Computed values

compound  symmetry  method  remark  volume of the conventional unit cell (hexagonal axes) [Å³]  number of atoms in the cell
CaHgI₂  R3̄m, no. 166  r2SCAN  doubtful: it relaxed to a cell whose proportions differ from the given one's by over 8%  520.8  12